DFT results

Q: What does r²SCAN+U give for weberite-type Ba2U2O7?
A: The electrons per atom (filled shells, O 2p) is 4.8 and the band centre from the valence band top (filled shells, O 2p) is -2.95 eV.

Q: What does hybrid DFT (HSE06) give for hafnium on the sodium site in NaHf2(AsO4)3 in R-3c?
A: The transition level above valence band (+3/+1) is 2.72 eV, the transition level below conduction band (+3/+1) is 3.48 eV, the transition level above valence band (+1/-1) is 3.86 eV and the transition level below conduction band (+1/-1) is 2.34 eV.

Q: What does PET-OMat-S (machine-learned potential) give for V3Se in Pm-3n?
A: The formation energy is -0.23 eV/atom.

Q: What does DFT (r2SCAN) give for LiBaB3S6 in Cc?
A: The r2SCAN gap without the coupling is 3.14 eV.

Q: What does DFT (r2SCAN) give for a NaGaP(201) slab in C2/m?
A: The surface energy is 0.44 J/m2.

Q: What does DFT (r2SCAN) give for Na2PdCl4 in P4/ncc?
A: The hole mass (along c) is 0.82 m_e.

Task: estimate the r²SCAN+rVV10 result for K2CeSe3 in C2/m.
Answer: distance to the next valence band 0.00 eV

Q: What does DFT (r2SCAN) give for HfZrBiSb in P-3m1?
A: The density of states within about 0.2 eV of the Fermi level is 0.346 states/eV per atom.

Q: What does DFT (r2SCAN) give for G-phase MnAl12 (+1.5% (001) biaxial strain, out-of-plane dimension fixed)?
A: The density of states within about 0.4 eV of the Fermi level is 0.283 states/eV per atom, the energy relative to the unstrained cell is 5.142 meV/atom and the mean in-plane stress, positive in tension is 3.315 GPa.

Task: estimate the DFT (r2SCAN) result for RbIn5S8 in C2/m.
Answer: energy above hull 0.0 meV/atom, cohesive energy 3.49 eV/atom and density 4.50 g/cm³

Q: What does DFT (r2SCAN) give for CaAu10In in Pmmm?
A: The interband ε2 (0.5 eV) is 117, the interband ε2 (0.75 eV) is 62, the interband ε2 (1 eV) is 35, the interband ε2 (1.25 eV) is 21, the interband ε2 (1.5 eV) is 15 and the interband ε2 (2 eV) is 12.

Task: estimate the DFT (r2SCAN) result for SrPdF6 in R-3.
Answer: density 5.05 g/cm³ and cohesive energy 3.95 eV/atom

Q: What does DFT (r2SCAN) give for rock-salt ScN (+3% (110) biaxial strain, out-of-plane dimension fixed)?
A: The calculated smallest direct gap is 1.215 eV.
In experiments on unstrained ScN (rock-salt, Fm-3m), the smallest direct gap is 2.1 eV.

Task: estimate the r²SCAN+D3(BJ) result for an ultrathin sheet of RhPCl2 in P3m1 (2 layers thick) (remark: doubtful).
Answer: surface electron affinity 5.99 eV

Task: estimate the DFT (r2SCAN) result for HfZrZn2In in Amm2.
Answer: elastic constant (C44) 86.3 GPa, elastic constant (C55) 71.4 GPa and elastic constant (C66) 89.6 GPa

Q: What does DFT (r2SCAN) give for Ca2Ni2Al in C2/c?
A: The width of hyperbolic range is 0.00 eV and the mean interband ε2 from 800 to 2500 nm is 41.

Task: estimate the DFT (r2SCAN) result for MgHg2S3 in Immm (at the lattice parameters of MgCd2S3).
Answer: lowest optical phonon at the zone centre (negative if imaginary) 34.08 cm⁻¹

Q: What does r²SCAN0 give for Be2Zn3S4Se in I-4m2 (+3.6% [100]/[001] shear strain)?
A: The calculated band gap is 4.79 eV.

Q: What does r²SCAN+rVV10 give for Cu2InAlTe4 in I-42m?
A: The mean Bader basin volume (Cu) is 17.0 Å³, the mean Bader basin volume (In) is 24.2 Å³, the mean Bader basin volume (Al) is 8.8 Å³ and the mean Bader basin volume (Te) is 40.0 Å³.

Q: What does r²SCAN+U give for FrMn4O8 in C2/m?
A: The formation energy is -1.92 eV/atom.

Task: estimate the r²SCAN+rVV10 result for C9H5CrNO4 in P21/c.
Answer: volume 10.6 Å³/atom

Q: What does r²SCAN+U give for spinel CoRh2O4?
A: The energy above hull is 0.0 meV/atom and the density is 7.04 g/cm³.

Q: What does DFT (r2SCAN) give for Pd9CuAl2 in P4/mmm?
A: The reflectance (450 nm) is 58 %, the reflectance (550 nm) is 64 %, the reflectance (633 nm) is 65 % and the reflectance (650 nm) is 65 %.

Task: estimate the DFT (r2SCAN) result for Y7PdS5 in Cmcm.
Answer: resistivity times mean free path along worst axis 57.3 ×10⁻¹⁶ Ω m²

Q: What does DFT (r2SCAN) give for LaMnNiGe2 in I-4m2?
A: The bulk modulus is 100 GPa.

Task: estimate the hybrid DFT (HSE06) result for a hydrogen interstitial neighboring a vacant germanium site in zinc-blende SiGe (ordered alloy) (remark: v_Ge–H_i(+1) can rearrange into a lower defect; v_Ge–H_i(0) can rearrange into a lower defect; at or just beyond a band edge in HSE06).
Answer: transition level above valence band (+1/0) -0.02 eV and transition level below conduction band (+1/0) 1.11 eV

Task: estimate the DFT (r2SCAN) result for Ca3CuAl3Si2 in P-62m.
Answer: unscreened plasma energy of free electrons 2.44 eV, least unscreened plasma energy over polarisations 2.26 eV, lowest plasmon 13.84 eV, plasmonic quality −ε1/ε2 at 633 nm 0.01, sunlight absorbed by an opaque piece 44 % and daylight through a 10 nm film 18 %

Q: What does N12-SX give for a KIrSe2(11-20) slab in R-3m (11.6-Å-thick slab)?
A: The calculated band gap is 1.12 eV.

Task: estimate the r²SCAN+D3(BJ) result for BaIBr in Pnma (remark: without LO-TO splitting).
Answer: highest zone-center phonon frequency 125 cm-1

Q: What does r²SCAN+rVV10 with HSE06 band edges give for a tetragonal Mo2B(001) contact on cubic NaCl(100) (remark: this method failed a lab check: a barrier's change between two metals on one substrate)?
A: The electron barrier is 2.02 eV and the hole barrier is 4.67 eV.

Task: estimate the DFT (r2SCAN) result for La2Cu4AsP3 in P-4m2.
Answer: states at the Fermi level 0.18 per eV per atom

Task: estimate the DFT (r2SCAN) result for Y2Rh3IrP4 in P-4m2.
Answer: plasma frequency 3.57 eV, rms Fermi velocity 4.49 ×10⁵ m/s, resistivity times mean free path 19.5 ×10⁻¹⁶ Ω m², lowest plasma frequency 2.70 eV, highest plasma frequency 3.93 eV and resistivity times mean free path along best axis 16.5 ×10⁻¹⁶ Ω m²